Task: estimate the DFT (r2SCAN) result for LaPdPO (space group P4/nmm, no. 129).
Answer: absorption cross section per unit volume of a small sphere in water from 400 to 700 nm 12 μm²/μm³ and absorption cross section per unit volume of a small sphere in water from 700 to 1350 nm 17 μm²/μm³

Task: estimate the DFT (r2SCAN) result for Ag2Au6Zn3 (space group C2/m, no. 12).
Answer: Fermi-level density of states 0.25 per eV per atom

Task: estimate the r2SCAN with HSE06 band edges result for C incorporated on the O sublattice (C_{O}) in 2H delafossite YCuO2 (at the allowed chemical potentials that minimize its formation energy) (remark: further charges may be stable).
Answer: defect formation energy ΔH_D,q (q = 0, E_F = E_V) 8.48 eV, defect formation energy ΔH_D,q (q = -1, E_F = E_V) 10.69 eV and defect formation energy ΔH_D,q (q = -2, E_F = E_V) 13.63 eV

Q: What does PBE0-1/3 give for RbKCu2C4 (space group P-4m2, no. 115) (1/1 SL)?
A: The median optical transition energy is 8.242 eV.

Q: What does r2SCAN+rVV10 give for amorphous Hf45Ba29Al19Ta7 oxide (remark: a learned potential made the glass)?
A: The density (d) is 6.953 g/cm^3, the tensile modulus is 92.823 GPa, the average cation CN is 6.149, the mean nearest-neighbour bond distance is 2.302 Å and the formation energy per atom (E_form) is -3.485 eV/atom.

Q: What does r2SCAN+rVV10 give for Ag2HgSiTe2Se2 (space group C2, no. 5)?
A: The electron effective mass in a direction tilted 12 degrees from the perpendicular to the ab plane is 0.13 m0, the electron effective mass along b is 0.16 m0 and the electron effective mass along a direction 12° from [100] is 0.18 m0.

Q: What does r2SCAN+U+rVV10 give for Cs2FeI4 (space group P21/m, no. 11)?
A: The cesium 5p occupation number per atom is 6.0, the centroid of the occupied Cs 5p PDOS (E_VBM = 0) is -7.48 eV, the iron 3d occupation number per atom is 6.3, the centroid of the occupied Fe 3d PDOS (E_VBM = 0) is -3.75 eV, the iodine 5p occupation number per atom is 5.6 and the centroid of the occupied I 5p PDOS (E_VBM = 0) is -1.29 eV.

Task: estimate the DFT (r2SCAN) result for Sr2CaRh4As3 (space group P-4m2, no. 115).
Answer: magnitude of C_Q(Ca) 2.97 MHz and highest zero-field quadrupole resonance frequency of the Ca nuclei 0.637 MHz

Q: What does r2SCAN+rVV10 shifted to the HSE06 gap give for Sc2SnSe4 (space group Fd-3m, no. 227)?
A: The direct-transition absorption coefficient α(589 nm) is 29 per μm and the ideal solar cell efficiency η (thickness L = 0.5 μm, direct absorption) is 27.4 %.

Task: estimate the DFT (r2SCAN) result for Sc8As3Te4Se (space group R-3m, no. 166).
Answer: DOS at E_F with SOC 0.45 per eV per atom

Task: estimate the DFT (r2SCAN) result for a-B14Ti63W23 (remark: a learned potential made the glass; some cells are partly ordered; not converged).
Answer: Seebeck coefficient at 300 K 2.5 uV/K

Q: What does DFT (r2SCAN) give for CuGaSeS (space group I212121, no. 24)?
A: The conduction-band effective mass is 0.14 m0.